Simulation summary

compound; symmetry; case; functional; remark; result; measured
Sr6N3HCl2; P-3m1; -; r²SCAN; -; "average Bader charge of Sr 1.43 e; average Bader charge of N -2.01 e; average Bader charge of H -0.80 e; average Bader charge of Cl -0.87 e"; -
LiCuAl2Se2S2; C2; -; HSE; -; cell volume per atom 20.7 Å³ per atom; -
BaZrTe3; Pnma; -; r2SCAN shifted to the HSE06 gap with spin–orbit coupling; -; "computed onset–gap separation (E_onset − E_gap) 0.05 eV; direct optical absorption onset E_onset at 10 μm⁻¹ 1.49 eV; optical absorption coefficient for vertical transitions at a wavelength of 589 nm 30 per μm; maximum theoretical PV efficiency for a 0.5-micrometer-thick absorber (direct absorption only) 2.2 %"; -
orthorhombic CoP; -; -; r2SCAN+rVV10; -; formation enthalpy -0.53 eV per atom; formation enthalpy = -125.6 kJ/mol (298 K, relative to white phosphorus)
C8H8Br2F2; P21/c; -; r2SCAN+rVV10; -; "pressure derivative of the band gap 117 meV/GPa; computed band gap volume deformation potential -1.26 eV; computed logarithmic volume derivative of the minimum direct bandgap -1.29 eV; incompressibility K 10.8 GPa"; -
Ti4Al2ON(10-11) slab; P-3m1; -; r²SCAN; -; surface energy 1.78 J/m^2; -
wurtzite GaN; P63mc; C on N's site next to interstitial F; HSE; "C_N–F_i(+1) can rearrange into a lower defect; the host may rearrange around C_N–F_i(+1); C_N–F_i can rearrange into a lower defect; shallow levels aren't counted"; maximum stable defect charge q 1 e; -
Sr3Al2WO9; P-3m1; -; GW (G0W0 from r2SCAN); -; computed Eg 4.32 eV; -